compound & symmetry & method & remark & result \\
\hline
rock-salt cobalt(II) oxide & Fm3̄m, #225 & rigid-ion Morse (force field) & not the ground state & unit cell volume (8 atoms) 76.38 Å³ \\
VSnS2Se2 & P-3m1 & BEEF-vdW & - & volume of the unit cell (6 atoms) 145.7 Å³ \\
InGaTe5 & Cmc21 & r2SCAN+D3(BJ) & - & unit cell volume (28 atoms) 942.5 Å³; volume per atom 33.66 Å³ \\
KCaRuCl6 & P-31c & r2SCAN+rVV10 & - & unit cell volume (18 atoms) 501.1 Å³ \\
Al2Hf3N5 & R3m & r2SCAN meta-GGA & - & volume of the unit cell (hexagonal axes, Z = 3) 353.1 Å³ \\
ZrPt4Sn & F-43m & BEEF-vdW & - & unit cell volume (24 atoms) 437.8 Å³ \\
Tl2ZnF4 & I4/mmm & GGA-PBEsol & - & unit cell volume (Z = 2) 231.3 Å³ \\
rock-salt indium nitride & - & LAK & - & unit cell volume 104.3 Å³; number of formula units Z 4 \\
Li3Ti3Ir3SnSi2 & Imm2 & PET-OMAD-S (machine-learned potential) & - & volume of the unit cell 331.1 Å³; number of atoms in the cell 24; volume per atom 13.80 Å³ \\
monoclinic Y₂NbC₂ & C2/c, #15 & r2SCAN meta-GGA & - & cell volume (20 atoms) 349.4 Å³ \\
cubic TiSe₂ (titanium diselenide) & Fd3̄m, #227 & GGA-PBEsol & - & unit cell volume 1014 Å³; number of formula units Z 16 \\
monoclinic Hf₂Zr₂Se₄STe₃ & Pm, #6 & HSE06+D3(BJ) & - & conventional cell volume (12 atoms) 304.5 Å³; volume per atom 25.38 Å³ \\
cubic ordered InSb₀.₇₅As₀.₂₅ & P4̄3m, #215 & GGA-PBE & - & cell volume V (8 atoms) 277.3 Å³ \\
PtO & P42/mmc & r2SCAN meta-GGA & - & unit cell volume (4 atoms) 51.52 Å³ \\
tetragonal Cu₂ZnPbSe₄ & I4̄2m, #121 & PET-MAD-S 1.6 (machine-learned potential) & - & conventional cell volume (16 atoms) 383.7 Å³; volume per atom 23.98 Å³ \\
tetragonal RbPbBr₂I & P4/mmm, #123 & PBE+D3(BJ) & - & cell volume V 219.6 Å³; number of atoms in the cell 5; volume per atom 43.92 Å³ \\